DFT results

C14H22 (space group P2_1/c, monoclinic) by r2SCAN+rVV10 → electron effective mass along the b axis 5.6 m0, electron effective mass at 18° from [101] 6.1 m0, electron effective mass at 15° from [10−1] 9.9 m0
AsCsGaH (space group P3m1, trigonal) by r2SCAN+rVV10 → electron effective mass in the ab plane 0.080 m0, electron effective mass along c 0.65 m0
AgFe2S3 (space group P2_1/c, monoclinic) by r2SCAN meta-GGA → CB effective mass me* at 4° from the a* direction 1.4 m0, effective electron mass at 4° to the c direction 5.9 m0, electron effective mass along the b axis 8.6 m0
AgO8RbTc2 (space group C2/m, monoclinic) by r2SCAN meta-GGA → electron effective mass along the b axis 3.3 m0, me* (8° from [100]) 3.8 m0, effective electron mass at 8° to the ab-plane normal 6.1 m0
Br8Ca3Eu (space group R-3m, rhombohedral) by r2SCAN+rVV10 → electron effective mass in the ab plane 0.56 m0
AgBr4NaPb (space group Imma, orthorhombic) by r2SCAN+rVV10 → electron effective mass along the b axis 0.41 m0, electron effective mass along the a axis 0.49 m0, electron effective mass along c 0.70 m0
K2MnS4Zn2 (space group C2/m, monoclinic) by r2SCAN meta-GGA → electron effective mass along the b axis 0.85 m0, effective electron mass at 9° to the c direction 10 m0, CB effective mass me* at 9° from the a* direction 13 m0
CsBiSiS4 (space group P21/c) by r2SCAN+rVV10 → electron effective mass along the b axis 0.60 m0, electron effective mass along c 1.0 m0, effective electron mass along a* 5.7 m0